Ti₅Cr [Cmmm] by SevenNet-0 (machine-learned potential) → heat of formation -0.02 eV per atom
molybdenum dioxide (MoO₂) [Pa3̄] by RPA@r²SCAN → heat of formation -1.72 eV per atom [measured: MoO2 (monoclinic, P21/c): formation enthalpy = -587.9 kJ/mol (298 K)]
Sn₂Hg₃Se₂Te₃ [C2/m] by r2SCAN → heat of formation -0.18 eV per atom
CaAuAgIn [F4̄3m] by r2SCAN → heat of formation -0.49 eV per atom
CrPt₄NiP [P4/mmm] by r2SCAN → heat of formation -0.37 eV per atom
ordered Ba₁.₅Sr₀.₅Au₃ [Amm2] by PBEsol → heat of formation -0.67 eV per atom
Zr₃In₂Zn [P4/mmm] by PET-OMat-S (machine-learned potential) → heat of formation -0.30 eV per atom
MnNpO4 [Cmmm] by r²SCAN+U → heat of formation -2.83 eV per atom
Pb₂Ge₃O₈ [C2/m] by PBEsol → heat of formation -1.60 eV per atom
ZnMnCrTe₃ [P4mm] by r²SCAN+rVV10 → heat of formation -0.36 eV per atom
ordered Ba₀.₂Sr₀.₈Tl [P4/mmm] by r2SCAN → heat of formation -0.53 eV per atom
Sc₃SeO₂ [Immm] by PBEsol → heat of formation -2.32 eV per atom
ScInZn2Rh2O8 [C2/m] by HSE06 → heat of formation -1.74 eV per atom
LaCuSb [P63/mmc] by PET-OMat-S (machine-learned potential) → heat of formation -0.79 eV per atom
BaSr4Nb5O15 [P4/mmm] by r2SCAN → heat of formation -3.10 eV per atom
CaAg2ZrF8 [I-4] by r2SCAN → heat of formation -3.12 eV per atom